Simulation summary

## AlCo3W2 in Cmmm
DFT-HSE06 results
lowest optical phonon at the zone centre (negative if imaginary): -36.20 cm⁻¹

## In2GaAlSb4 in Amm2
DFT (LDA) results
lowest optical phonon at the zone centre (negative if imaginary): 34.11 cm⁻¹

## GeInSbSe in P3m1, lattice parameters set to GeGaSbSe values
r2SCAN+D3(BJ) results
lowest optical phonon at the zone centre (negative if imaginary): 41.47 cm⁻¹

## La2Al2Se in R-3m
PET-MAD-S 1.6 (machine-learned potential) results
lowest optical phonon at the zone centre (negative if imaginary): 81.43 cm⁻¹

## SiGe3O8 in P-4, +2.4% biaxial strain in the (001) plane
MACE-MPA-0 (machine-learned potential) results
lowest optical phonon at the zone centre (negative if imaginary): 35.14 cm⁻¹

## MgCdSSe in Pmm2
DFT-PBEsol results
lowest optical phonon at the zone centre (negative if imaginary): 62.66 cm⁻¹
mean lattice thermal conductivity at 300 K: 8.098 W/(m K)
mean lattice thermal conductivity at 300 K with a single isotope of each element: 8.358 W/(m K)

## HfTe2 in P6_3mc
rVV10 results
lowest optical phonon at the zone centre (negative if imaginary): 16.66 cm⁻¹

## MoCr3Nb2 in R-3m, +1% (0001) biaxial strain
DFT-r2SCAN results
lowest optical phonon at the zone centre (negative if imaginary): 159.9 cm⁻¹

## In2O3 in Pbcn, +1.5% (001) biaxial strain
DFT-PBEsol results
lowest optical phonon at the zone centre (negative if imaginary): 93.82 cm⁻¹

## InAlS2 in R-3m
MACE-MPA-0 (machine-learned potential) results
lowest optical phonon at the zone centre (negative if imaginary): -52.77 cm⁻¹

## Y4AsP2Se in P2/m, -1.5% biaxial strain in the (001) plane
PET-OMat-S (machine-learned potential) results
lowest optical phonon at the zone centre (negative if imaginary): 98.60 cm⁻¹

## HfPtNi2 in P4/mmm
DFT-r2SCAN results
lowest optical phonon at the zone centre (negative if imaginary): 111.2 cm⁻¹

## BiCaAsO6 in P312, -0.5% (11-20) biaxial strain
DFT-PBEsol results
lowest optical phonon at the zone centre (negative if imaginary): 101.5 cm⁻¹
mean electronic relative permittivity: 4.375
long-wavelength refractive index (mean over directions): 2.092

## BiNi2GaO6 in R3
DFT-PBEsol results
lowest optical phonon at the zone centre (negative if imaginary): 115.8 cm⁻¹

## wurtzite CdTe, under uniaxial strain of +1% in the [0001] direction
DFT-PBEsol results
lowest optical phonon at the zone centre (negative if imaginary): 27.99 cm⁻¹

## GaIn5AsPSb4 in Cm, uniaxial strain ∥ [100]: +1%, transverse dimensions constant
DFT-PBEsol results
lowest optical phonon at the zone centre (negative if imaginary): 31.42 cm⁻¹